Computed values

Q: What does r2SCAN+rVV10 shifted to the HSE06 gap give for K2LaPuS4 (P2/m)?
A: The long-wavelength index of refraction is 2.13, the ion-clamped dielectric constant is 4.52, the refractive index n (λ = 589 nm) is 2.23, the optical birefringence (λ → ∞) is 0.176, the birefringence at 589 nm is 0.243 and the photon energy at which the direct absorption coefficient reaches 1 μm⁻¹ is 2.60 eV.

Task: estimate the HSE12s result for WPt4Ir3 (I4/mmm).
Answer: density of states N(E) averaged over approximately E$_F$ ± 0.2 eV 0.724 states/eV per atom

Q: What does r2SCAN+rVV10 give for Fm-3m SnTe(100) on Pmc21 ScAlN2(010) [wurtzite (10-10)]?
A: The work of separation is 1.28 J/m², the minimum distance across the interface d$_{min}$ is 2.17 Å and the interface dipole potential step ΔV is 1.83 eV.

Task: estimate the r2SCAN+U result for monoclinic CaVP$_4$O$_{12}$ (C2/c).
Answer: mean atomic volume 13.2 Å3/atom

Task: estimate the r2SCAN+rVV10 result for Au2Te4Tl2U (C2/m).
Answer: effective mass of electrons 2.90 m0

Task: estimate the r2SCAN+SOC result for tetragonal AgCuCdSiTe$_4$ (I$\bar{4}$).
Answer: valence-band spin-orbit splitting Δ$_{SO}$ 0.54 eV, spin splitting of the valence band 1 meV, valence-band spin-splitting strength α$_v$ 0.19 eV Å, energy separation of the spin-split conduction bands 0.00 meV and conduction-band spin-splitting constant α 0.12 eV Å

Task: estimate the HSE06 result for tetragonal ordered Zr$_{0.5}$Ti$_{0.5}$Ru$_2$Sn (P4/mmm).
Answer: calculated minimum direct energy gap 0.59 eV, ρ$_{calc}$ 10.29 g cm⁻³ and energy relative to competing phases 7 meV/atom

Task: estimate the r2SCAN result for tetragonal SrPdCuSb$_2$ (P4/nmm).
Answer: Drude plasma frequency 3.95 eV, √⟨v_F²⟩ 6.24 ×10⁵ m/s, ρλ 20.8 ×10⁻¹⁶ Ω m², minimum plasma energy ħω_p 2.79 eV, maximum Drude plasma frequency 4.42 eV and ρ$_{0λ}$ along the best axis 17.2 ×10⁻¹⁶ Ω m²

Task: estimate the HSE06 result for orthorhombic Na$_3$CuH$_4$ (Pmn2$_1$).
Answer: calculated minimum direct energy gap 3.22 eV and calculated energy gap including spin-orbit interaction 3.21 eV

Task: estimate the r2SCAN+rVV10 result for orthorhombic Sr$_2$HgBi$_2$ (Cmc2$_1$).
Answer: interband ε$_2$ at 0.5 eV 4.4, interband ε$_2$ at 0.75 eV 4.7, interband ε$_2$ at 1 eV 5.1, interband ε$_2$ at 1.25 eV 5.9, interband ε$_2$ at 1.5 eV 7.8 and interband ε$_2$ at 2 eV 17

Task: estimate the r2SCAN+U+rVV10 result for monoclinic CuMnCl$_4$ (P2/m).
Answer: calculated monolayer energy gap 0.00 eV and calculated monolayer E$_g$ (gapped spin channel) 4.60 eV

Q: What does r2SCAN+rVV10 give for triclinic CsAg$_3$Br$_6$ (P1)?
A: The formation energy is -0.68 eV per atom.